DFT results

LAK predicts that LaRuRhP₂ (space group I4̄m2) has a unit-cell volume of 185.4 Å³ and a number of formula units Z of 2. PET-OMat-S (machine-learned potential) predicts that RuMn₃S₈ (space group R3̄) has a cell volume V (hexagonal axes) of 503.1 Å³, a number of atoms in the cell of 36 and a volume per atom of 13.97 Å³. DFT-PBEsol predicts that Nb₂Ru₃In (space group P4/mmm) has a cell volume V of 94.43 Å³ and a number of formula units Z of 1. DFT-r2SCAN gives La₈CoAg₂ (space group C2/m) a conventional cell volume (22 atoms) of 722.3 Å³. MACE-MPA-0 (machine-learned potential) predicts that ScGaN₂ (space group P4/mmm) has a volume of the conventional unit cell of 43.27 Å³, a number of formula units Z of 1 and a volume per atom of 10.82 Å³. DFT-r2SCAN predicts that NbRh3 (space group Pm-3m) has a unit cell volume (Z = 1) of 57.80 Å³. DFT-r2SCAN gives BeAl₄P₄Se (space group Pmn2₁) a unit cell volume (Z = 2) of 398.8 Å³. DFT-r2SCAN predicts that Y₃MgZn₄ (space group R3̄m) has a cell volume (hexagonal axes, 24 atoms) of 512.9 Å³. MS2 gives NiLi (space group Pm3̄m) a volume of the unit cell of 20.91 Å³ and a number of atoms in the cell of 2. DFT-r2SCAN predicts that Na3Ba3P2Sb (space group P-62m) has a unit cell volume (Z = 1) of 274.3 Å³ and a volume per atom of 30.48 Å³. DFT-PBE predicts that L12 TaIr₃ has a unit cell volume of 60.24 Å³ and a number of formula units Z of 1. DFT-r2SCAN gives TbInSiO₅ (space group C2/c) a volume of the conventional unit cell of 394.9 Å³ and a number of formula units Z of 4. r2SCAN+D3(BJ) predicts that fcc lanthanum (space group Fm3̄m) has a volume of the unit cell (4 atoms) of 141.7 Å³. DFT-r2SCAN predicts that orthorhombic antiperovskite Sr₃SiO has a cell volume V (20 atoms) of 513.0 Å³. DFT-r2SCAN predicts that Cs₂HfF₆ (cesium hexafluorohafnate) (space group Fm3̄m) has a unit cell volume of 774.4 Å³ and a number of formula units Z of 4. DFT-PBEsol predicts that Mo2Ge3 (space group C2/m) has a unit cell volume (Z = 4) of 331.5 Å³.